compound	case	method	remark	migration barrier (along [0 1 0]) [eV]
Ga2O3	S migration by the interstitial mechanism, β-phase, charge 0	DFT-HSE06	this method missed its lab check	0.47